DFT results

Crystal	Symmetry	Case	Method	Remark	Result
intermetallic Hf3Ru2Co	P4/mmm, tetragonal	-	DFT (r2SCAN)	-	lowest Γ-point phonon frequency excluding acoustic modes (imaginary reported as negative) 69.85 1/cm
PtGe2	Fm-3m	-	DFT (LDA)	-	lowest Γ-point phonon frequency excluding acoustic modes (imaginary reported as negative) 168.1 1/cm
TaSi2(0001) on cubic ZrO2(111)	-	-	r²SCAN+rVV10 with HSE06 band edges	this method failed a lab check: a barrier's change between two metals on one substrate	Φ_Bn 1.24 eV; Φ_Bp 3.75 eV
CsSmSiS4	P2_12_12_1, orthorhombic	Co-on-Sm substitution	r²SCAN+rVV10 with HSE06 band edges	-	zero-phonon energy for electron capture at a centre of charge 0 2.25 eV; lattice relaxation energy for electron capture by the 0 charge state 0.68 eV; average phonon energy ⟨ħω⟩ for electron trapping at a defect of charge 0 36 meV; Huang–Rhys factor S (lower bound, electron capture, q = 0) 18.8; classical activation energy for non-radiative electron capture by a centre of charge 0 0.91 eV; peak emission energy E_em for electron capture at charge 0 (if radiative) 1.57 eV
AgIn3As2Se2	P-4m2, tetragonal	-	DFT (PBEsol)	-	volume per atom 27.8 Å3/atom
C8H7EuO9S	P-1, triclinic	-	r²SCAN+rVV10	-	band-gap shift per unit pressure 33.7 meV/GPa; computed bandgap volume deformation potential α_V -0.91 eV; computed logarithmic volume derivative of the minimum direct bandgap -0.92 eV; slope of ln(magnetic moment) vs. ln(volume) 0.12; bulk modulus B 27.1 GPa
Sc2HCl3	C2/m	-	r²SCAN+rVV10	-	distance between the nearest scandium and hydrogen atoms 2.02 Å; distance between the nearest scandium and chlorine atoms 2.49 Å
scheelite SrWO4	I41/a	La on Sr's site	r²SCAN with HSE06 band edges	further charges may be stable	PL FWHM (300 K, hole capture, initial charge 0) 0.72 eV
Ag2HgSnTe2S2	C2, monoclinic	start: r²SCAN, carriers: electrons	G0W0@r²SCAN, with spin-orbit coupling where it matters, averaged at 300 K, over all directions	-	average electron effective mass m_e* from G0W0 0.098 m₀
intermetallic CaPt2In3	Pn-3m, cubic	-	DFT (r2SCAN)	-	colour parameter L* 85; color coordinate a* 0.00; CIELAB b* (+ yellow, − blue) 18; C* value in CIELAB color space 18
Zn2SeS	P3m1, trigonal	-	DFT (r2SCAN)	-	average LO phonon energy 36 meV
intermetallic Y4CuZn3	P4/mmm, tetragonal	-	DFT (r2SCAN)	-	average net Bader charge per Y atom 1.49 e; average net Bader charge per Cu atom -1.59 e; average net Bader charge per Zn atom -1.46 e
amorphous Fe49Co27Ta18B6	-	-	DFT (r2SCAN)	a learned potential made the glass	specific mass 10.3 g/cm3
calcium yttrium tin oxide CaY2SnO6	R3, rhombohedral	-	DFT (r2SCAN)	signs depend on the cell's orientation	r13 (electronic contribution) -0.09 pm/V; r33 (electronic contribution) 0.14 pm/V; r11 (electronic contribution) -0.22 pm/V; r22 (electronic contribution) 0.16 pm/V; r41 (electronic contribution) 0.00 pm/V; r51 (electronic contribution) -0.10 pm/V
intermetallic Y3Cu2Zn4	C2/m, monoclinic	-	DFT (r2SCAN)	-	volume per atom 19.4 Å3/atom
chromium gallium carbide Cr3GaC2	P6_3/mmc, hexagonal	+1% uniaxial strain along [11-20]	hybrid DFT (HSE06)	-	computed bandgap 0.00 eV
Sr2Zr7O16	R-3	Sr vacancy	r²SCAN with HSE06 band edges	further charges may be stable	PL FWHM (300 K, electron capture, initial charge +1) 0.83 eV
intermetallic Zr5TaFe4	P4/mmm, tetragonal	-	DFT (r2SCAN)	-	C11 228 GPa; C12 64.6 GPa; C13 80.0 GPa; C33 202 GPa; C44 37.6 GPa; C66 40.8 GPa
half-Heusler ScAuSn	F-43m	In on Sn's site, in the growth that favours it most	r²SCAN with HSE06 band edges	Its formation energy is below zero at every Fermi level, so either the crystal takes up this defect in bulk, or a competing phase that would limit it isn't listed	formation energy (E_F = E_g/2) -0.24 eV
GaPoBr	P2_1/c, monoclinic	Br self-interstitial, in the growth that favours it most	r²SCAN+rVV10 with HSE06 band edges	-	formation energy in the +1 charge state with the Fermi level at the valence band maximum 0.70 eV; formation energy in the 0 charge state with the Fermi level at the valence band maximum 1.67 eV; formation energy in the -1 charge state with the Fermi level at the valence band maximum 2.66 eV
C9H17B9FeO2	P-1, triclinic	-	r²SCAN+rVV10	-	electron density-of-states effective mass 12 m₀; conduction-band effective DOS at 300 K 1.1e+21 cm⁻³; energy of the next conduction band above the lowest one 0.00 eV; m_h* 34 m₀; m*_DOS,h 12 m₀; valence band effective density of states N_v at 300 K 1.1e+21 cm⁻³
intermetallic NbRh3Ga2	P4/mmm, tetragonal	-	DFT (r2SCAN)	-	per-atom electron population of the occupied Nb(4d) states 4.0; E_F-referenced center of mass of the occupied Nb 4d partial DOS -2.41 eV; per-atom electron population of the occupied Rh(4d) states 8.3; E_F-referenced center of mass of the occupied Rh 4d partial DOS -2.92 eV; per-atom electron population of the occupied Ga(4s) states 1.0; E_F-referenced center of mass of the occupied Ga 4s partial DOS -7.88 eV
barium strontium bismuth sulfide BaSrBi2S5	Cm, monoclinic	-	hybrid DFT (HSE06)	-	computed bandgap 2.06 eV
Li2Fe2SiO6	C222, orthorhombic	-	r²SCAN+U	-	ΔE to next VB (same spin) 0.07 eV